Formula; Symmetry; Functional; Unit cell volume [Å³]; Number of formula units Z
FeNiAl2; P4/mmm; optB86b-vdW; 46.89; 1